Simulation summary

PBEsol+DMFT predicts that Ga2PtRh3 (P2/m) has a γ_el of 11.184 mJ/(mol K²).

PBEsol+DMFT gives Pd4CoY5 (P4/mmm) a γ_el of 24.21 mJ/(mol K²).

PBEsol+DMFT gives Y2Mo2O7 (Fd-3m) (at 5 GPa) a γ_el of 109.63 mJ/(mol K²).

PBEsol+DMFT predicts that NiInO2 (C2/m) has a γ_el of 26.424 mJ/(mol K²).

PBEsol+DMFT gives the Ga2PdPtLa (100) surface (P4/nmm) (4.3 Å film) a γ_el of 7.450 mJ/(mol K²).

PBEsol+DMFT gives Al2Cu4Ni (R-3m) (+2.4% uniaxial strain along [11-20], other dimensions held) a γ_el of 5.642 mJ/(mol K²).

PBEsol+DMFT predicts that TiZrGe (P-62m) has a γ_el of 4.716 mJ/(mol K²).

PBEsol+DMFT predicts that the Mn3BaAs3 (0001) surface (P63/m) (10.2 Å film) has a γ_el of 65.338 mJ/(mol K²).

PBEsol+DMFT gives Ni2Ru5Ge4 (P3m1) a γ_el of 33.99 mJ/(mol K²).

PBEsol+DMFT gives GaFe2C (P-6m2) (-2% biaxial strain in the (10-10) plane) a γ_el of 29.560 mJ/(mol K²).

PBEsol+DMFT gives the ZnMoZrHf (110) surface (P4mm) (4.8 Å film) a γ_el of 7.940 mJ/(mol K²).

PBEsol+DMFT gives Co5Al (P4/mmm) a γ_el of 203.34 mJ/(mol K²).

PBEsol+DMFT predicts that IrNiFe2Ge8 (Immm) has a γ_el of 43.56 mJ/(mol K²).

PBEsol+DMFT gives CoZr2Ge (P21/m) a γ_el of 11.352 mJ/(mol K²).

PBEsol+DMFT predicts that Co7Ag2Ru3 (P3m1) has a γ_el of 144.7 mJ/(mol K²).

PBEsol+DMFT gives PtTi2Si2 (Immm) a γ_el of 9.845 mJ/(mol K²).

PBEsol+DMFT gives W6NbTa (P4/mmm) a γ_el of 7.480 mJ/(mol K²).

PBEsol+DMFT gives the V3Ag2S6Se (10-10) surface (P-62m) (9.4 Å film) a γ_el of 43.46 mJ/(mol K²).

PBEsol+DMFT predicts that IrCo2Al4 (R-3m) has a γ_el of 15.582 mJ/(mol K²).

PBEsol+DMFT predicts that NbWMo4 (Cmmm) has a γ_el of 7.830 mJ/(mol K²).

PBEsol+DMFT gives Ti4C3Si (Pmm2) a γ_el of 8.296 mJ/(mol K²).

PBEsol+DMFT predicts that Ir2Ru3Mn (P2/m) has a γ_el of 30.090 mJ/(mol K²).

PBEsol+DMFT predicts that CoGa2Al6 (Immm) has a γ_el of 5.733 mJ/(mol K²).

PBEsol+DMFT gives NiPt2Co3 (P3m1) (on the lattice of Ru3Pt2Ni) a γ_el of 189.90 mJ/(mol K²).